Cu2Al5 (space group I4/mmm), (110) surface, 9.9 Å film; HSEsol; work function: 4.52 eV
NbCo2Cu (110) (space group Fm-3m), slab thickness = 10.2 Å; PBEsol; work function: 4.72 eV
CaNbO3 (space group Pnma), (010) surface; PBEsol; work function: 2.92 eV
CaFe4Al8 (101) (space group I4/mmm), outermost layer Al, subsurface Al and Fe2Al2; r²SCAN; work function: 4.23 eV
Zr4NiP (space group P4/mcc), (001) surface, ending in NiP over 4 Zr; r²SCAN; work function: 4.25 eV
Ca2PtAu (space group P4/mmm), (110) surface, 12.4 Å film; LDA; work function: 3.24 eV
Zr3MoRu2Si3 (space group Amm2), (010) surface, 17.7 Å film; LDA; work function: 4.18 eV
YPd3S4 (100) (space group Pm-3n), outermost layer half a layer of YPd2, subsurface PdS4; r²SCAN; work function: 3.97 eV